YB (No. 194)
functional: DFT (LDA)
average volume per atom: 16.2 Å^3/atom

Bi2ZnPdO6 (R3)
functional: DFT (r2SCAN)
elastic constant C11: 206 GPa
elastic constant C12: 135 GPa
elastic constant C13: 69.3 GPa
elastic constant C33: 137 GPa
elastic constant C44: 39.5 GPa
elastic constant C14: 14.2 GPa

Rb₄KReO₆ (No. 12)
functional: r2SCAN+SOC
spin splitting of the valence band: 0.00 meV
spin-splitting coefficient αVB: 0.00 eV Å
SOC-induced conduction-band spin splitting: 0.00 meV
conduction-band spin-splitting coefficient α: 0.00 eV Å

Li2C2O2N8·4H2O (P-1)
functional: r2SCAN+SOC
spin splitting of the valence band: 0.00 meV
spin-splitting coefficient αVB: 0.00 eV Å
SOC-induced conduction-band spin splitting: 0.00 meV
conduction-band spin-splitting coefficient α: 0.00 eV Å